DFT results

DFT (r2SCAN) predicts that dilute-limit Rh incorporation in Al2Ti5C3 MAX phase (remark: it replaces Al) has a heat of solution at saturation of 1.55 eV and a change of volume of -3.3 Å³ per solute atom.
DFT (r2SCAN) gives dilute-limit Rh incorporation in cubic ZrN (remark: it replaces Zr) a heat of solution at saturation of 2.47 eV, a change of volume of -0.3 Å³ per solute atom, a solute moment of 1.4 μB and a strongest binding with a neighbouring vacancy of 0.44 eV.
DFT (r2SCAN) predicts that a dilute Hf solute in Sc3Fe2Si3 (space group Cmcm) (remark: it replaces Sc) has a heat of solution at saturation of 0.24 eV and a change of volume of -2.4 Å³ per solute atom.
DFT (r2SCAN) predicts that dilute-limit Si incorporation in RuSrO3 (space group R-3c) (remark: it replaces Ru) has a heat of solution at saturation of 1.81 eV and a change of volume of -11.1 Å³ per solute atom.
DFT (r2SCAN) gives dilute-limit As incorporation in Y8Si11 (space group Imm2) (remark: it replaces Si) a heat of solution at saturation of 1.12 eV and a change of volume of 5.3 Å³ per solute atom.
DFT (r2SCAN) predicts that dilute-limit Mn incorporation in Hf5Te4 (space group I4/m) (remark: it replaces Hf) has a heat of solution at saturation of 0.72 eV, a change of volume of -5.3 Å³ per solute atom and a solute moment of 3.7 μB.
DFT (r2SCAN) predicts that a dilute S solute in FeAl3Si2 (space group Pbcn) (remark: it replaces Si) has a heat of solution at saturation of 2.07 eV and a change of volume of 0.4 Å³ per solute atom.
DFT (r2SCAN) gives dilute-limit Sb incorporation in cubic Laves phase Al2La (remark: it replaces Al) a heat of solution at saturation of 1.45 eV and a change of volume of 9.4 Å³ per solute atom.